Computed values

AgGa2Te4 in P-42m, #111 by r2SCAN+rVV10 => mean atoms-in-molecules (AIM) basin volume for Ag 24.6 Å3, mean atoms-in-molecules (AIM) basin volume for Ga 17.8 Å3, mean atoms-in-molecules (AIM) basin volume for Te 39.0 Å3
Y8AsP4S3 in R-3m, #166 by r²SCAN => mean atoms-in-molecules (AIM) basin volume for Y 15.2 Å3, mean atoms-in-molecules (AIM) basin volume for As 32.2 Å3, mean atoms-in-molecules (AIM) basin volume for P 30.2 Å3, mean atoms-in-molecules (AIM) basin volume for S 28.5 Å3
MnGeF6 in Fm-3m, #225 by r2SCAN+U => mean atoms-in-molecules (AIM) basin volume for Mn 9.9 Å3, mean atoms-in-molecules (AIM) basin volume for Ge 5.4 Å3, mean atoms-in-molecules (AIM) basin volume for F 15.4 Å3
BaPdCuAl in R3m by r²SCAN => mean atoms-in-molecules (AIM) basin volume for Ba 30.0 Å3, mean atoms-in-molecules (AIM) basin volume for Pd 28.9 Å3, mean atoms-in-molecules (AIM) basin volume for Cu 21.5 Å3, mean atoms-in-molecules (AIM) basin volume for Al 14.2 Å3